First-principles data

At the DFT-PBEsol level, MgCd2S2Te (P3m1) (+4.5% equibiaxial strain in (0001)) shows a volume of 28.5 Å³/atom.